DFT results

| Crystal | Space group | Theory | Result |
|---|---|---|---|
| Nb3Ru4Ge | R-3m | r²SCAN | real relative permittivity (n² − k²) at 633 nm 16; ε2 at 633 nm 36 |
| AgAsF6(320) slab | Fm-3m | r²SCAN | surface energy 0.17 J m-2 |
| Ni3Pd3Ge2Si | P-62m | r²SCAN | (ρλ)_max (worst transport axis) 19.8 ×10⁻¹⁶ Ω m² |
| ordered Sr0.5Ca0.5CuO2 | Amm2 | r²SCAN | formation energy from the elements -1.95 eV/atom |